Formula  System  Method  Hole mass (harmonic mean over directions) [m_e]  Energy relative to the unstrained cell [meV/atom]  Uniaxial stress, positive in tension [GPa]
B1 SrS  uniaxially strained by +1% along [001]  PBEsol+D3(BJ)  0.489  1.067  1.300